Computed values

Formula & Symmetry & Functional & Remark & Magnetization M [Bohr magnetons per atom] \\
\hline
triclinic NiCrO$_3$ & P-1 & r2SCAN+U & the magnetic order is undecided & 0.00 \\
Y8ZrTi3Sn4O28 & P2/m & r2SCANh & - & 0.00 \\